compound  symmetry  case  functional  result
Ge3Si13  P1  N on Ge's site, site 1a at 0 0 0  r2SCAN with HSE06 band edges  luminescence band width at 300 K for capture of a hole by the defect with charge -1 0.26 eV
Ba8Pd3Ag  R-3m  -  r2SCAN+rVV10  worst-axis resistivity scaling figure of merit ρ_0 × λ 41.2 ×10⁻¹⁶ Ω m²; spin polarization of the current 43 %
trigonal KAgMoCl6  P-31c, no. 163  -  r2SCAN+U+rVV10  computed bandgap 0.21 eV
rhombohedral ZrTaMn4  R3m, no. 160  -  DFT (r2SCAN)  bare intraband plasma frequency ħω_p 3.05 eV; lowest bare plasma energy over all polarisations 2.89 eV; lowest volume plasmon energy E_p 8.77 eV; opaque-surface solar absorptance α_sol 43 %; VLT (10 nm film) 19 %; spectral width of the indefinite-permittivity range 0.00 eV
monoclinic C10H8Cu2N8  P2_1/c, no. 14  -  r2SCAN + SOC  spin-splitting energy ΔE (VB) 0.00 meV; valence-band linear Rashba/Dresselhaus spin-splitting coefficient 0.00 eV Å; magnitude of the conduction-band spin splitting 0.00 meV; spin-splitting coefficient α_CB 0.00 eV Å
CdIn2Se4  I-42m  -  r2SCAN+rVV10  c_v at 298 K 0.254 J g⁻¹ K⁻¹
tetragonal ordered K0.25Rb0.75SrBi  I4mm, no. 107  +1.2% biaxial strain in the (001) plane  MN15  computed smallest direct gap 1.989 eV
orthorhombic EuMgPb  Pnma, no. 62  -  DFT (r2SCAN)  avg. Bader charge (Eu) 1.20 e; avg. Bader charge (Mg) 1.35 e; avg. Bader charge (Pb) -2.55 e
orthorhombic Ca2In5Bi  Pbam, no. 55  -  DFT (r2SCAN)  density of states at the Fermi energy including spin-orbit interaction 0.44 per eV per atom
hexagonal Cr5N6  P6_3/mcm, no. 193  -  DFT (r2SCAN)  real part ε_1 of the complex permittivity for 633 nm light 14; imaginary part of the relative permittivity at 633 nm 20
tetragonal ZnNiFeF6  P4_2nm, no. 102  at 300 K  r2SCAN+U  κ_ph ∥ a 6.9 W/mK; lattice thermal conductivity κ_l in the b direction 6.9 W/mK; lattice thermal conductivity along [001] 8.3 W/mK
Ag2InSiTe4  Fmm2  -  r2SCAN+rVV10  free-carrier plasma frequency 2.81 eV; root-mean-square Fermi velocity 6.96 ×10⁵ m/s; product of electrical resistivity ρ and carrier mean free path λ 47.8 ×10⁻¹⁶ Ω m²; min. plasma freq. 1.03 eV; maximum plasma frequency 4.62 eV; resistivity–mean free path product along the best axis 18.6 ×10⁻¹⁶ Ω m²